DFT results

1. NiS(02-21)/RuSi(110): r2SCAN+rVV10 shortest nearest-neighbor distance across the interface 2.28 Å, interface dipole 0.16 eV
2. FeP3 (space group P-1, #2): r²SCAN effective hole mass along a direction 16° from the a axis 1.3 m0, effective mass of holes in a direction inclined at 22° to [110] 4.1 m0, mh at 8° to the (001) plane normal 14 m0
3. Ni6MnZr (space group P4/mmm, #123): r²SCAN distance between the nearest manganese and nickel atoms 2.51 Å, Ni–Ni nearest-neighbor distance 2.51 Å, distance between the nearest zirconium and nickel atoms 2.58 Å
4. ordered Mg0.25Cd0.75O (space group Cmmm, #65): r²SCAN specific heat at constant volume at 298 K 0.405 J g⁻¹ K⁻¹